Calculated properties

| Crystal | Space group | Case | Theory | Remark | Result |
|---|---|---|---|---|---|
| junction between Hg₀.₃₁₂₅Mg₀.₆₈₇₅Se₀.₇₅Te₀.₂₅ and HgₓCd₁₋ₓSe (x = 0.125) grown on CdSe(001) | - | - | HSE06 + SOC | - | electron barrier from the first layer into the second -0.517 eV; hole barrier from the first layer into the second 0.057 eV; calculated first layer's gap 1.600 eV; calculated second layer's gap 1.140 eV |
| CdSbI | No. 11 | - | r2SCAN+rVV10 | - | energy above hull 40 meV/atom; cohesive energy 2.21 eV/atom; density 5.28 g/cm³; formation energy with spin-orbit coupling -0.339 eV/atom |
| C8H5BrO3 | P21/c | - | r2SCAN+rVV10 | - | energy above hull 284 meV/atom; cohesive energy 5.18 eV/atom; density 2.11 g/cm³ |
| PtTiSi₂ | No. 31 | (0 1 0)-oriented surface, 16.7 Å thin film | BEEF-vdW | doubtful: it includes the strain energy of another functional's geometry | surface energy 1.6 J/m2 |
| SrPtH4 | Immm | - | r2SCAN-L | - | hole mass (harmonic mean over directions) 0.514 m_e |
| YAB (YAl3(BO3)4) | R32 | B vacancy, site 9e at 0.56 0 0.5 | r2SCAN with HSE06 band edges | further charges may be stable | transition level above valence band (-2/-3) 3.75 eV; transition level below conduction band (-2/-3) 3.62 eV |
| Zn2Mn3O8 | C2/m | - | r2SCAN+U | - | elastic constant (C46) -18.1 GPa |
| TlSbTe2 | R-3m | - | r2SCAN+rVV10 | may be too low, without LO-TO splitting | highest phonon frequency 158 cm-1 |
| NpY₃Cs₄Se₈ | No. 166 | - | r2SCAN+rVV10 | - | nearest neighbours (Y–Se) 2.89 Å; nearest neighbours (Np–Se) 2.95 Å; nearest neighbours (Cs–Se) 3.54 Å |
| Ni₄Co₃ | No. 12 | - | DFT-r2SCAN | - | volume 11 Å³/atom |
| C10H12ClF6N4OPPtS | P-1 | - | r2SCAN+rVV10 | - | calculated least direct gap with spin-orbit coupling 2.47 eV |
| melt-quenched amorphous Hf₂₁.₈Si₈.₅Y₆.₇O₄₇.₉N₁₅.₁ | - | - | r2SCAN+rVV10 | a learned potential made the glass | electronic dielectric constant 4.38; static dielectric constant 17.4 |